Computed values

Ga₂Cu₂ZrHf (P-3m1); HSE (remark: doubtful: it includes the strain energy of another functional's geometry); ΔE relative to the P-6m2 ordered structure (50% unlike pairs): -2.729 meV per atom